DFT results

MgTi3Zn4 (Pmmm)
functional: r2SCAN
elastic constant C44: 21.4 GPa
elastic constant C55: 91.3 GPa
elastic constant C66: 103 GPa

SrV3O7 (Pnma)
functional: r2SCAN+U
d_NN(V–O): 1.61 angstrom
d_NN(Sr–O): 2.45 angstrom

C18H16FNO (P2_1)
functional: r2SCAN+rVV10
DOS effective mass m_d* of the conduction band: 2.9 m_0
effective DOS N_c (T = 300 K): 1.2e+20 per cm³
energy difference between the first and second conduction bands: 0.17 eV
hole effective mass: 21 m_0
hole DOS mass m_dh: 11 m_0
N_v at 300 K: 9.6e+20 per cm³

Cu6SnWSe8 (F-43m), vacancy on the W sublattice, at the defect's most favorable μ limit
functional: r2SCAN with HSE06 band edges
formation energy in the -2 charge state with the Fermi level at the valence band maximum: 3.64 eV

Sr3Ac2N4 (C2/m)
functional: r2SCAN
dip position in the reflection spectrum: 650 nm
R_min at the reflectivity dip: 25 %

barium metaantimonate (BaSb2O6) (P-31m), vacancy on the Sb sublattice
functional: r2SCAN with HSE06 band edges
charge-state transition level (0/-) referenced to the VBM: 2.71 eV
charge-state transition level (0/-) under the CBM: 2.12 eV
charge-state transition level (-/2-) referenced to the VBM: 3.39 eV
charge-state transition level (-/2-) under the CBM: 1.44 eV
charge-state transition level (2-/3-) referenced to the VBM: 3.66 eV
charge-state transition level (2-/3-) under the CBM: 1.17 eV

Y4PtSe2S (P2/m)
functional: r2SCAN
volume per atom: 23.8 A^3/atom

HoGa (Cmcm)
functional: r2SCAN
R(450 nm): 37 %
R(550 nm): 45 %
R(633 nm): 47 %
R(650 nm): 47 %

Ca2Y3NpN6 (C2/m)
functional: r2SCAN
size of the spin moment per neptunium atom with spin-orbit interaction included: 1.73 μ_B

Mo2Re3O2N8H5 (Cm), carriers: electrons
functional: HSE06
smallest principal electron effective mass (HSE06): 0.31 m_0
assured electron density-of-states effective mass (HSE06): 1.34 m_0
electron Fermi-surface complexity factor calculated with the HSE06 hybrid functional: 7.8
assured HSE06 conduction-band complexity factor: 4.4
HSE06 minimum direct CB1–CB2 splitting near the CBM: 0.35 eV
smallest vertical energy difference, up to 5 eV, between the electron band and the next band near the conduction band edge in HSE06: 0.35 eV

DyCuCd (P-62m)
functional: r2SCAN
rms thermal displacement of Dy atoms parallel to c at 298 K: 0.094 angstrom
square root of the mean-square displacement (MSD) of Dy along an axis normal to c at 298 K: 0.095 angstrom
rms thermal displacement of Cu atoms parallel to c at 298 K: 0.107 angstrom
square root of the mean-square displacement (MSD) of Cu along an axis normal to c at 298 K: 0.101 angstrom
rms thermal displacement of Cd atoms parallel to c at 298 K: 0.106 angstrom
square root of the mean-square displacement (MSD) of Cd along an axis normal to c at 298 K: 0.094 angstrom

SrNi3Sn2 (P6_3/mmc), recoil-free γ-ray resonance absorption by tin-119
functional: r2SCAN
δ(Sn) relative to CaSnO3 or SnO2: 1.75 mm/s
ΔE_Q(Sn): -0.17 mm/s
EFG V_zz (Sn): 2.01 ×10²¹ V/m²
Sn-site field-gradient asymmetry parameter: 0.00